First-principles data

- tetragonal Au1 Pt3 Zn4 (I4/mmm, #139): PET-MAD, harmonic, on a structure that the potential relaxed and DFT didn't edge ratio ν_high/ν_low of the lowest-lying vibrational band gap predicted by an ML potential (1 for a gapless spectrum) 1, zero-point vibrational energy (ZPVE) from a machine-learning interatomic potential 24.0 meV atom⁻¹, harmonic lattice entropy at 298 K from ML force field phonons 315.2 J/(mol K)
- rhombohedral H3 Ta2 Zr1 (R-3m, #166), element: H: a learned potential, harmonic, on a structure that the potential relaxed and DFT didn't edge ratio ν_high/ν_low of the lowest-lying vibrational band gap predicted by an ML potential (1 for a gapless spectrum) 4.84, zero-point vibrational energy (ZPVE) from a machine-learning interatomic potential 137.1 meV atom⁻¹, harmonic lattice entropy at 298 K from ML force field phonons 111.0 J/(mol K), H-projected average phonon frequency ⟨ω⟩ (ML potential) 1332 cm⁻¹, MLIP-predicted per-axis RMS thermal displacement of H atoms at 298 K 0.125 Å
- orthorhombic Ac1 Sr1 Tl2 (Amm2, #38): PET-MAD, harmonic, on a structure that the potential relaxed and DFT didn't edge ratio ν_high/ν_low of the lowest-lying vibrational band gap predicted by an ML potential (1 for a gapless spectrum) 1, zero-point vibrational energy (ZPVE) from a machine-learning interatomic potential 12.9 meV atom⁻¹, harmonic lattice entropy at 298 K from ML force field phonons 216.4 J/(mol K)
- RhSi3As3 (Cm), element: Si: a learned potential, harmonic, on a structure that the potential relaxed and DFT didn't edge ratio ν_high/ν_low of the lowest-lying vibrational band gap predicted by an ML potential (1 for a gapless spectrum) 1.27, zero-point vibrational energy (ZPVE) from a machine-learning interatomic potential 49.0 meV atom⁻¹, harmonic lattice entropy at 298 K from ML force field phonons 167.3 J/(mol K), Si-projected average phonon frequency ⟨ω⟩ (ML potential) 347 cm⁻¹, MLIP-predicted per-axis RMS thermal displacement of Si atoms at 298 K 0.072 Å
- orthorhombic lithium borofluoride (LiBF4) (Cmcm, #63): a learned potential, harmonic, on a structure that the potential relaxed and DFT didn't edge ratio ν_high/ν_low of the lowest-lying vibrational band gap predicted by an ML potential (1 for a gapless spectrum) 1.38, zero-point vibrational energy (ZPVE) from a machine-learning interatomic potential 84.5 meV atom⁻¹, harmonic lattice entropy at 298 K from ML force field phonons 112.2 J/(mol K)
- triclinic ordered Na2.5Li0.5BP2 (P-1, #2): a learned potential, harmonic, on a structure that the potential relaxed and DFT didn't edge ratio ν_high/ν_low of the lowest-lying vibrational band gap predicted by an ML potential (1 for a gapless spectrum) 1.08, zero-point vibrational energy (ZPVE) from a machine-learning interatomic potential 47.5 meV atom⁻¹, harmonic lattice entropy at 298 K from ML force field phonons 174.0 J/(mol K)
- rhombohedral Bi2 Ca1 S3 Se1 (R3m, #160): PET-MAD, harmonic (on a structure that the potential relaxed and DFT didn't) edge ratio ν_high/ν_low of the lowest-lying vibrational band gap predicted by an ML potential (1 for a gapless spectrum) 1, zero-point vibrational energy (ZPVE) from a machine-learning interatomic potential 27.2 meV atom⁻¹, harmonic lattice entropy at 298 K from ML force field phonons 265.3 J/(mol K), MLIP harmonic C_V(298 K) 165.9 J/(mol K)
- trigonal Al2 Ge1 Ir2 (P-3m1, #164), element: Ge: a learned potential, harmonic, on a structure that the potential relaxed and DFT didn't edge ratio ν_high/ν_low of the lowest-lying vibrational band gap predicted by an ML potential (1 for a gapless spectrum) 1.13, zero-point vibrational energy (ZPVE) from a machine-learning interatomic potential 36.6 meV atom⁻¹, harmonic lattice entropy at 298 K from ML force field phonons 154.0 J/(mol K), Ge-projected average phonon frequency ⟨ω⟩ (ML potential) 176 cm⁻¹, MLIP-predicted per-axis RMS thermal displacement of Ge atoms at 298 K 0.094 Å
- TiCl2F2 (C2/m): a learned potential, harmonic, on a structure that the potential relaxed and DFT didn't edge ratio ν_high/ν_low of the lowest-lying vibrational band gap predicted by an ML potential (1 for a gapless spectrum) 1, zero-point vibrational energy (ZPVE) from a machine-learning interatomic potential 48.8 meV atom⁻¹, harmonic lattice entropy at 298 K from ML force field phonons 140.0 J/(mol K)
- monoclinic B3 K1 Na2 O6 (Cc, #9), element: Na: a learned potential, harmonic, on a structure that the potential relaxed and DFT didn't edge ratio ν_high/ν_low of the lowest-lying vibrational band gap predicted by an ML potential (1 for a gapless spectrum) 1.32, zero-point vibrational energy (ZPVE) from a machine-learning interatomic potential 97.5 meV atom⁻¹, harmonic lattice entropy at 298 K from ML force field phonons 232 J/(mol K), Na-projected average phonon frequency ⟨ω⟩ (ML potential) 159 cm⁻¹, MLIP-predicted per-axis RMS thermal displacement of Na atoms at 298 K 0.157 Å
- orthorhombic S2 Se1 Y2 (Fddd, #70): a learned potential, harmonic, on a structure that the potential relaxed and DFT didn't edge ratio ν_high/ν_low of the lowest-lying vibrational band gap predicted by an ML potential (1 for a gapless spectrum) 1, zero-point vibrational energy (ZPVE) from a machine-learning interatomic potential 34.2 meV atom⁻¹, harmonic lattice entropy at 298 K from ML force field phonons 157.5 J/(mol K)
- rhombohedral Bi2 Pt3 (R-3m, #166): PET-MAD, harmonic (on a structure that the potential relaxed and DFT didn't) edge ratio ν_high/ν_low of the lowest-lying vibrational band gap predicted by an ML potential (1 for a gapless spectrum) 1, zero-point vibrational energy (ZPVE) from a machine-learning interatomic potential 16.5 meV atom⁻¹, harmonic lattice entropy at 298 K from ML force field phonons 246.0 J/(mol K), MLIP harmonic C_V(298 K) 122.5 J/(mol K)
- hexagonal K1 P2 Pd2 Y1 (P63/mmc, #194): a learned potential, harmonic, on a structure that the potential relaxed and DFT didn't edge ratio ν_high/ν_low of the lowest-lying vibrational band gap predicted by an ML potential (1 for a gapless spectrum) 1.65, zero-point vibrational energy (ZPVE) from a machine-learning interatomic potential 30.7 meV atom⁻¹, harmonic lattice entropy at 298 K from ML force field phonons 212.4 J/(mol K)
- rhombohedral Bi1 Ca2 I1 (R-3m, #166): a learned potential, harmonic, on a structure that the potential relaxed and DFT didn't edge ratio ν_high/ν_low of the lowest-lying vibrational band gap predicted by an ML potential (1 for a gapless spectrum) 1.67, zero-point vibrational energy (ZPVE) from a machine-learning interatomic potential 19.9 meV atom⁻¹, harmonic lattice entropy at 298 K from ML force field phonons 184.8 J/(mol K)
- monoclinic As1 H3 Ni2 O6 (Cm, #8): a learned potential, harmonic, on a structure that the potential relaxed and DFT didn't edge ratio ν_high/ν_low of the lowest-lying vibrational band gap predicted by an ML potential (1 for a gapless spectrum) 1.02, zero-point vibrational energy (ZPVE) from a machine-learning interatomic potential 134.9 meV atom⁻¹, harmonic lattice entropy at 298 K from ML force field phonons 139 J/(mol K)
- hexagonal Ge19 Rh30 Sc6 (P-6, #174), element: Sc: a learned potential, harmonic, on a structure that the potential relaxed and DFT didn't edge ratio ν_high/ν_low of the lowest-lying vibrational band gap predicted by an ML potential (1 for a gapless spectrum) 1, zero-point vibrational energy (ZPVE) from a machine-learning interatomic potential 33.4 meV atom⁻¹, harmonic lattice entropy at 298 K from ML force field phonons 1738 J/(mol K), Sc-projected average phonon frequency ⟨ω⟩ (ML potential) 132 cm⁻¹, MLIP-predicted per-axis RMS thermal displacement of Sc atoms at 298 K 0.110 Å
- monoclinic ordered Ag2I0.5Br2Cl0.5 (Cm, #8): PET-MAD, harmonic (on a structure that the potential relaxed and DFT didn't) edge ratio ν_high/ν_low of the lowest-lying vibrational band gap predicted by an ML potential (1 for a gapless spectrum) 1.89, zero-point vibrational energy (ZPVE) from a machine-learning interatomic potential 14.6 meV atom⁻¹, harmonic lattice entropy at 298 K from ML force field phonons 270.5 J/(mol K), MLIP harmonic C_V(298 K) 122.5 J/(mol K)
- hexagonal Ge2 Hf3 Ir3 Si1 (P-62m, #189): a learned potential, harmonic, on a structure that the potential relaxed and DFT didn't edge ratio ν_high/ν_low of the lowest-lying vibrational band gap predicted by an ML potential (1 for a gapless spectrum) 1.04, zero-point vibrational energy (ZPVE) from a machine-learning interatomic potential 31.4 meV atom⁻¹, harmonic lattice entropy at 298 K from ML force field phonons 313.2 J/(mol K)
- orthorhombic iodine(VII) fluoride (IF7) (Pmn21, #31): a learned potential, harmonic, on a structure that the potential relaxed and DFT didn't edge ratio ν_high/ν_low of the lowest-lying vibrational band gap predicted by an ML potential (1 for a gapless spectrum) 2.63, zero-point vibrational energy (ZPVE) from a machine-learning interatomic potential 66.1 meV atom⁻¹, harmonic lattice entropy at 298 K from ML force field phonons 217.6 J/(mol K)
- monoclinic thallium indium selenide (TlInSe2) (P2/m, #10): a learned potential, harmonic, on a structure that the potential relaxed and DFT didn't edge ratio ν_high/ν_low of the lowest-lying vibrational band gap predicted by an ML potential (1 for a gapless spectrum) 1, zero-point vibrational energy (ZPVE) from a machine-learning interatomic potential 18.7 meV atom⁻¹, harmonic lattice entropy at 298 K from ML force field phonons 188.8 J/(mol K)
- tetragonal Mg4 Sn4 Sr1 (P4/mmm, #123), element: Sr: a learned potential, harmonic, on a structure that the potential relaxed and DFT didn't edge ratio ν_high/ν_low of the lowest-lying vibrational band gap predicted by an ML potential (1 for a gapless spectrum) 1, zero-point vibrational energy (ZPVE) from a machine-learning interatomic potential 23.4 meV atom⁻¹, harmonic lattice entropy at 298 K from ML force field phonons 371.7 J/(mol K), Sr-projected average phonon frequency ⟨ω⟩ (ML potential) 77 cm⁻¹, MLIP-predicted per-axis RMS thermal displacement of Sr atoms at 298 K 0.135 Å
- Na2Cu7S8 (R-3m): PET-MAD, harmonic (on a structure that the potential relaxed and DFT didn't) edge ratio ν_high/ν_low of the lowest-lying vibrational band gap predicted by an ML potential (1 for a gapless spectrum) 1.07, zero-point vibrational energy (ZPVE) from a machine-learning interatomic potential 34.7 meV atom⁻¹, harmonic lattice entropy at 298 K from ML force field phonons 558 J/(mol K), MLIP harmonic C_V(298 K) 391 J/(mol K)
- SrLa2ON2 (Immm): a learned potential, harmonic, on a structure that the potential relaxed and DFT didn't edge ratio ν_high/ν_low of the lowest-lying vibrational band gap predicted by an ML potential (1 for a gapless spectrum) 1, zero-point vibrational energy (ZPVE) from a machine-learning interatomic potential 41.6 meV atom⁻¹, harmonic lattice entropy at 298 K from ML force field phonons 168.6 J/(mol K)
- GdCrH9 (P-6m2), element: H: a learned potential, harmonic, on a structure that the potential relaxed and DFT didn't edge ratio ν_high/ν_low of the lowest-lying vibrational band gap predicted by an ML potential (1 for a gapless spectrum) 1.2, zero-point vibrational energy (ZPVE) from a machine-learning interatomic potential 178.3 meV atom⁻¹, harmonic lattice entropy at 298 K from ML force field phonons 103 J/(mol K), H-projected average phonon frequency ⟨ω⟩ (ML potential) 1125 cm⁻¹